First-principles data

1. AgInTe2 (silver indium telluride) in I-42d: r2SCAN+rVV10 ΔE(VB1–VB2) 0.03 eV
2. NaLiS in P4/nmm, conduction electrons: r2SCAN + SOC peak τ-scaled power factor σS²/τ at 300 K 2.4 ×10¹⁰ W/(m K² s), peak τ-scaled power factor σS²/τ at 600 K 6.9 ×10¹⁰ W/(m K² s), peak τ-scaled power factor σS²/τ at 900 K 20 ×10¹⁰ W/(m K² s)
3. Zn4Si2O7(OH)2 in Cm: r2SCAN average net Bader charge per Zn atom 1.37 e, average net Bader charge per H atom 0.59 e, average net Bader charge per Si atom 3.32 e, average net Bader charge per O atom -1.48 e
4. ordered HgGeAs0.5P1.5 in C2, 300 K: r2SCAN κ_L along a in a single 100 nm grain 1.1 W m⁻¹ K⁻¹, b-axis lattice thermal conductivity of a single 100 nm grain 1.1 W m⁻¹ K⁻¹, single-grain lattice thermal conductivity κ_l (c axis, 100 nm grain) 1.2 W m⁻¹ K⁻¹
5. olivine-type BeAl2O4(101)/cubic Si(100) heterojunction: r2SCAN+rVV10 with HSE06 band edges valence band offset ΔE_v (positive if lower in Si) -4.23 eV, conduction band offset ΔE_c (positive if lower in Si) 3.06 eV
6. K5AmO6 in C2/m: r2SCAN local magnetic moment on Am 2.45 μB
7. FrNp2O7 in P2/m: r2SCAN magnetization M 0.00 Bohr magnetons per atom
8. 15R-zinc sulphide in R3m: HSE12s theoretical minimum direct band gap 3.603 eV; vs expt.: ZnS (zincblende, F-43m): band gap = 3.54 eV (300 K, direct)
9. CaF2-type NiSi2(111)/tetragonal Bi2O2Te(101) junction: r2SCAN+rVV10 (remark: this method failed a lab check: work of separation) ideal work of separation (W_sep) 1.07 J/m2
10. SrRhPtAl5 in Imm2: r2SCAN ΔE_f -0.80 eV/atom
11. Li2CaYPd2PbBi in P-4m2: HSE06 theoretical E_g (direct) 0.30 eV
12. UAs (uranium arsenide) in R-3m: r2SCAN electric field gradient V_zz at As -1.70 ×10²¹ V/m², arsenic electric field gradient (EFG) asymmetry parameter 0.00, magnitude of the As quadrupole coupling constant 12.8 MHz, highest nuclear quadrupole resonance frequency of arsenic 6.39 MHz